Calculated properties

compound, space group, method, remark, result
Y2Ag2TeSSe2, Cm, PBEsol, -, unit cell volume (16 atoms) 383.9 Å³
ZrRuCoGe, P-43m, MACE-MPA-0 (machine-learned potential), -, unit cell volume (Z = 4) 234.7 Å³
Sr₃Au intermetallic, P4/mmm, r²SCAN, -, cell volume 161.4 Å³; number of atoms in the cell 4
UO₂Cl₂, Pnma, r²SCAN, -, conventional cell volume (20 atoms) 431.2 Å³
RuCoNiAl3, P3m1, r²SCAN, -, conventional cell volume 72.65 Å³; number of formula units Z 1; volume per atom 12.11 Å³
InGaSb2, P3m1, SCAN, -, volume of the unit cell (4 atoms) 127.0 Å³
PtS₂ (platinum sulfide), P-3m1, rev-vdW-DF2, -, unit-cell volume 55.75 Å³; number of atoms in the cell 3
UTl₃I₂F₆, C2/m, r²SCAN+U, -, conventional cell volume 747.6 Å³; number of atoms in the cell 24
KLaSn₂O₆ (potassium lanthanum tin oxide), P4/mmm, r²SCAN, -, unit cell volume 133.8 Å³; number of formula units Z 1
Zn₂HgSeTe₂, P3m1, PET-MAD-S 1.6 (machine-learned potential), -, unit cell volume (6 atoms) 172.9 Å³; volume per atom 28.82 Å³
fergusonite NbLuO₄, C2/c, SevenNet-0 (machine-learned potential), -, volume of the conventional unit cell (Z = 4) 290.7 Å³; volume per atom 12.11 Å³
CaIn₂PbCl₆ (calcium indium lead chloride), R3, AM05, -, "unit cell volume (hexagonal axes, Z = 3) 963.5 Å³; volume per atom 32.12 Å³"
AlInPAs, P3m1, PBE, -, unit-cell volume (12 atoms) 298.8 Å³
TaNiBe intermetallic, P4/nmm, r²SCAN, -, unit-cell volume (Z = 2) 73.50 Å³
KLiNb₂S₆ (potassium lithium niobium sulfide), R3, r²SCAN, -, volume of the unit cell (hexagonal axes) 777.6 Å³; number of formula units Z 3; volume per atom 25.92 Å³
WNbCN, P3m1, SevenNet-0 (machine-learned potential), -, unit cell volume (4 atoms) 43.96 Å³; volume per atom 10.99 Å³
Mg₃Ti₃CdC₂ (magnesium titanium cadmium carbide), R3m, r²SCAN, -, unit cell volume (hexagonal axes) 436.3 Å³; number of formula units Z 3; volume per atom 16.16 Å³
SrAg₂Al₃ intermetallic, P6/mmm, HSE12, -, cell volume (Z = 1) 122.2 Å³
ScO2H, R-3m, r²SCAN, -, "unit cell volume (hexagonal axes, 12 atoms) 120.0 Å³"
Ti₂Pb intermetallic, Cmcm, PET-MAD-S 1.6 (machine-learned potential), doubtful: it relaxed to a cell whose proportions differ from the given one's by over 8%, unit cell volume 230.0 Å³; number of formula units Z 4
BeMg3S4, I-42m, PBEsol, -, unit cell volume (Z = 2) 322.5 Å³; volume per atom 20.15 Å³
Pd₃₀Rh₆Te₂₃ (palladium rhodium telluride), P1, r²SCAN, -, unit cell volume (Z = 1) 1262 Å³; volume per atom 21.39 Å³
PbPt₂O₄ (lead platinum oxide), P-1, r²SCAN, -, cell volume V 186.6 Å³; number of formula units Z 2
gamma-La, -, r²SCAN+rVV10, -, volume of the unit cell 75.31 Å³; number of atoms in the cell 2
B₅P₃AsSb, R3m, r²SCAN, -, unit cell volume (hexagonal axes) 399.4 Å³; number of atoms in the cell 30
TiCu₄Al₃ intermetallic, I4/mmm, HSE06, doubtful: it relaxed to a cell whose proportions differ from the given one's by over 8%, cell volume V (16 atoms) 215.4 Å³
Cd4Pd2GaAl, P-6m2, r²SCAN, -, cell volume V 147.8 Å³; number of atoms in the cell 8
Y₃Ru₂Ge₄ (yttrium ruthenium germanide), C2/m, PBEsol, -, unit cell volume (Z = 2) 346.3 Å³
Tl₂CuF₄ (thallium copper fluoride), Cmce, r²SCAN, -, unit cell volume 474.3 Å³; number of formula units Z 4
Pd, Fm-3m, r²SCAN, -, cell volume V (4 atoms) 59.65 Å³
Na₂LaInTe₄ (sodium lanthanum indium telluride), P2/m, PBEsol, -, cell volume V 254.3 Å³; number of atoms in the cell 8
WPO₄, Amm2, r²SCAN, -, volume of the unit cell 263.8 Å³; number of formula units Z 4